Simulation summary

When pyrite-type plumbic oxide [Pa-3, cubic] is calculated with DFT-PBEsol, the conventional cell volume is 155.4 Å³, the number of formula units Z is 4 and the volume per atom is 12.95 Å³.
We ran PET-OMAD-S (machine-learned potential) on Cd2STe [P3m1, trigonal] and found that its cell volume is 117.0 Å³ and its number of atoms in the cell is 4.
When SiO2 [Fdd2] is calculated with DFT-PBE, the volume of the conventional unit cell is 659.0 Å³, the number of formula units Z is 16 and the volume per atom is 13.73 Å³.
We ran DFT-PBEsol on HgSc4As4S [R3m] and found that its cell volume V (hexagonal axes) is 814.7 Å³, its number of atoms in the cell is 30 and its volume per atom is 27.16 Å³.
When Ba2LuGaSe5 [Cmc2_1, orthorhombic] is calculated with DFT-r2SCAN, the unit-cell volume (Z = 4) is 1054 Å³.
We ran SevenNet-l3i5 (machine-learned potential) on LiRuSn4 [I4/mcm, tetragonal] and found that its unit-cell volume is 509.2 Å³, its number of atoms in the cell is 24 and its volume per atom is 21.22 Å³.
We ran DFT-r2SCAN on LaYCuPO2 [P63mc] and found that its conventional cell volume is 198.7 Å³, its number of atoms in the cell is 12 and its volume per atom is 16.56 Å³.
When TiTa5Pt2 [P-4m2] is calculated with DFT-r2SCAN, the cell volume (8 atoms) is 135.7 Å³.
We ran HSE03 on Ba2PbSrO4 [P4/mmm] and found that its unit cell volume is 154.5 Å³ and its number of atoms in the cell is 8.
We ran DFT-r2SCAN on B2 TiBe and found that its cell volume (Z = 1) is 25.12 Å³ and its volume per atom is 12.56 Å³.
When Cs3SrSn2Cl9 [P-3m1] is calculated with r²SCAN+rVV10, the cell volume (15 atoms) is 518.1 Å³.
When Lu2Sn3Ge [P2_1/m, monoclinic] is calculated with DFT-r2SCAN, the unit-cell volume is 284.3 Å³ and the number of formula units Z is 2.
When Cs5H4Br [C2/m, monoclinic] is calculated with PET-OMat-S (machine-learned potential), the unit cell volume (20 atoms) is 747.5 Å³ and the volume per atom is 37.37 Å³.
When ErTiSi [P4/nmm, tetragonal] is calculated with PET-OMat-S (machine-learned potential), the unit cell volume is 120.7 Å³, the number of atoms in the cell is 6 and the volume per atom is 20.12 Å³.
We ran MS-B86bl on Pd2ZnAl [P4/mmm] and found that its cell volume (4 atoms) is 56.34 Å³.
When Pd5Pt4 [C2/m, monoclinic] is calculated with PET-OMAD-S (machine-learned potential), the unit cell volume (18 atoms) is 264.3 Å³ and the volume per atom is 14.69 Å³.